HfNbO4 (space group I41md), double counting: following, bands: r2scan, kelvin: 600 / r2SCAN+DMFT at 600 K / relative DMFT spectral weight of the magnetic ions at the poorer gap edge (taken as 0 for no gap or a gap set by a wide band) 0.00 %
Ti6MnSn2 (space group P-62m, #189), double counting: fixed, bands: r2scan, kelvin: 600 / r2SCAN+DMFT at 600 K with a fixed double counting / relative DMFT spectral weight of the magnetic ions at the poorer gap edge (taken as 0 for no gap or a gap set by a wide band) 0.00 %
Ta2CoB2 (space group P4/mbm, #127), double counting: fixed, bands: pbesol, kelvin: 600 / PBEsol+DMFT at 600 K with a fixed double counting / relative DMFT spectral weight of the magnetic ions at the poorer gap edge (taken as 0 for no gap or a gap set by a wide band) 0.00 %
MnCrHf4Nb2N6 (space group P4mm, #99), double counting: following, bands: pbesol, kelvin: 600 / PBEsol+DMFT at 600 K / relative DMFT spectral weight of the magnetic ions at the poorer gap edge (taken as 0 for no gap or a gap set by a wide band) 0.00 %
hexagonal Cr5Si3 (space group P63/mcm, #193), double counting: fixed, bands: pbesol, kelvin: 600 / PBEsol+DMFT at 600 K with a fixed double counting / relative DMFT spectral weight of the magnetic ions at the poorer gap edge (taken as 0 for no gap or a gap set by a wide band) 0.00 %
LiMg7Fe8Ge8 (space group P4mm, #99), double counting: fixed, bands: r2scan, kelvin: 600 / r2SCAN+DMFT at 600 K with a fixed double counting / relative DMFT spectral weight of the magnetic ions at the poorer gap edge (taken as 0 for no gap or a gap set by a wide band) 0.00 %
NiGaSn (space group F-43m, #216) / PBEsol+DMFT at 600 K with a fixed double counting / relative DMFT spectral weight of the magnetic ions at the poorer gap edge (taken as 0 for no gap or a gap set by a wide band) 0.00 %
Ca2Fe3RuSi4 (space group P1), double counting: fixed, bands: r2scan, kelvin: 600 / r2SCAN+DMFT at 600 K with a fixed double counting / relative DMFT spectral weight of the magnetic ions at the poorer gap edge (taken as 0 for no gap or a gap set by a wide band) 0.00 %
α-sodium manganese dioxide, double counting: following, bands: pbesol, kelvin: 600 / PBEsol+DMFT at 600 K / relative DMFT spectral weight of the magnetic ions at the poorer gap edge (taken as 0 for no gap or a gap set by a wide band) 62 %
Mo2Si2O7 (space group C2/m, #12), double counting: following, bands: r2scan, kelvin: 600 / r2SCAN+DMFT at 600 K / relative DMFT spectral weight of the magnetic ions at the poorer gap edge (taken as 0 for no gap or a gap set by a wide band) 85 %
PdVSe4 (space group P-3m1, #164), double counting: fixed, bands: r2scan, kelvin: 600 / r2SCAN+DMFT at 600 K with a fixed double counting / relative DMFT spectral weight of the magnetic ions at the poorer gap edge (taken as 0 for no gap or a gap set by a wide band) 0.00 %
MnRh3Al4 (space group Im-3m, #229), double counting: fixed, bands: r2scan, kelvin: 600 / r2SCAN+DMFT at 600 K with a fixed double counting / relative DMFT spectral weight of the magnetic ions at the poorer gap edge (taken as 0 for no gap or a gap set by a wide band) 0.00 %
BaNb7O9 (space group P4/mmm, #123) / PBEsol+DMFT at 600 K / relative DMFT spectral weight of the magnetic ions at the poorer gap edge (taken as 0 for no gap or a gap set by a wide band) 0.00 %
pyrochlore Mn2In2O7, double counting: following, bands: pbesol, kelvin: 600 / PBEsol+DMFT at 600 K with no U on the anions / relative DMFT spectral weight of the magnetic ions at the poorer gap edge (taken as 0 for no gap or a gap set by a wide band) 39 %
Heusler Ni2FeSn, double counting: fixed, bands: r2scan, kelvin: 600 / r2SCAN+DMFT at 600 K with a fixed double counting / relative DMFT spectral weight of the magnetic ions at the poorer gap edge (taken as 0 for no gap or a gap set by a wide band) 0.00 % / mean long-time local moment on iron in dynamical mean-field theory 2.52 Bohr magnetons
La2TiN3 (space group Cmcm, #63) / PBEsol+DMFT at 600 K / relative DMFT spectral weight of the magnetic ions at the poorer gap edge (taken as 0 for no gap or a gap set by a wide band) 0.00 %
RbTiTe2 (space group C2/c) / PBEsol+DMFT at 600 K with a fixed double counting / relative DMFT spectral weight of the magnetic ions at the poorer gap edge (taken as 0 for no gap or a gap set by a wide band) 0.00 %
Co6C9H14Se6 (space group Cm, #8), double counting: fixed, bands: pbesol, kelvin: 600 / PBEsol+DMFT at 600 K with a fixed double counting / relative DMFT spectral weight of the magnetic ions at the poorer gap edge (taken as 0 for no gap or a gap set by a wide band) 0.00 %
TiCrMnC (space group P4/nmm, #129), j: 0.9, double counting: fixed, bands: r2scan, kelvin: 600 / r2SCAN+DMFT at 600 K with J = 0.9 eV and a fixed double counting / relative DMFT spectral weight of the magnetic ions at the poorer gap edge (taken as 0 for no gap or a gap set by a wide band) 0.00 %
ScMn2Ga5 (space group I4/mmm, #139) / PBEsol+DMFT at 600 K with a fixed double counting / relative DMFT spectral weight of the magnetic ions at the poorer gap edge (taken as 0 for no gap or a gap set by a wide band) 0.00 % / mean long-time local moment on manganese in dynamical mean-field theory 2.89 Bohr magnetons
Co2AlGe (space group Fm-3m) / r2SCAN+DMFT at 600 K with a fixed double counting / relative DMFT spectral weight of the magnetic ions at the poorer gap edge (taken as 0 for no gap or a gap set by a wide band) 0.00 %
1T-vanadium disulfide / PBEsol+DMFT at 600 K with a fixed double counting / relative DMFT spectral weight of the magnetic ions at the poorer gap edge (taken as 0 for no gap or a gap set by a wide band) 0.00 %
Bi5Ru2O12 (space group C2/m), double counting: fixed, bands: r2scan, kelvin: 600 / r2SCAN+DMFT at 600 K with a fixed double counting / relative DMFT spectral weight of the magnetic ions at the poorer gap edge (taken as 0 for no gap or a gap set by a wide band) 0.00 %
La5Mn3N8 (space group Pmmm, #47), double counting: following, kelvin: 600 / PBEsol+DMFT at 600 K / relative DMFT spectral weight of the magnetic ions at the poorer gap edge (taken as 0 for no gap or a gap set by a wide band) 0.00 %
FePd6Au (space group Fm-3m, #225), double counting: fixed, bands: r2scan, kelvin: 600 / r2SCAN+DMFT at 600 K with a fixed double counting / relative DMFT spectral weight of the magnetic ions at the poorer gap edge (taken as 0 for no gap or a gap set by a wide band) 0.00 % / mean long-time local moment on iron in dynamical mean-field theory 3.23 Bohr magnetons
CuAl2O4 (copper aluminate) (space group I-4, #82), double counting: following, bands: r2scan, kelvin: 600 / r2SCAN+DMFT at 600 K / relative DMFT spectral weight of the magnetic ions at the poorer gap edge (taken as 0 for no gap or a gap set by a wide band) 49 %
MnRu4AlB2 (space group R-3m), double counting: fixed, kelvin: 600 / r2SCAN+DMFT at 600 K with a fixed double counting / relative DMFT spectral weight of the magnetic ions at the poorer gap edge (taken as 0 for no gap or a gap set by a wide band) 0.00 %
Ni2VSi (space group P63/mmc, #194), double counting: fixed, bands: r2scan, kelvin: 600 / r2SCAN+DMFT at 600 K with a fixed double counting / relative DMFT spectral weight of the magnetic ions at the poorer gap edge (taken as 0 for no gap or a gap set by a wide band) 0.00 %
C14 ScFe2 / r2SCAN+DMFT at 600 K with a fixed double counting / relative DMFT spectral weight of the magnetic ions at the poorer gap edge (taken as 0 for no gap or a gap set by a wide band) 0.00 %
CoMnN2 (space group R3m, #160), double counting: fixed, bands: r2scan, kelvin: 600 / r2SCAN+DMFT at 600 K with a fixed double counting / relative DMFT spectral weight of the magnetic ions at the poorer gap edge (taken as 0 for no gap or a gap set by a wide band) 0.00 %
LiMn3Te4 (space group Pm-3m), double counting: fixed, bands: r2scan, kelvin: 600 / r2SCAN+DMFT at 600 K with a fixed double counting / relative DMFT spectral weight of the magnetic ions at the poorer gap edge (taken as 0 for no gap or a gap set by a wide band) 0.00 % / mean long-time local moment on manganese in dynamical mean-field theory 4.26 Bohr magnetons
YCr6Sn2Ge4 (space group P6/mmm), double counting: fixed, bands: pbesol, kelvin: 600 / PBEsol+DMFT at 600 K with a fixed double counting / relative DMFT spectral weight of the magnetic ions at the poorer gap edge (taken as 0 for no gap or a gap set by a wide band) 0.00 %